Calculated properties

Within HSE06+SOC, conduction-band electrons in half-Heusler SnRhTa is found to have a highest power factor over relaxation time (with a coefficient of at least 100 microvolt per K, 600 K) of 20 ×10¹⁰ W/(m K² s). Si16BC14N(010) surface in Pmm2 was studied in DFT-r2SCAN, where its surface energy equals 3.11 J/m².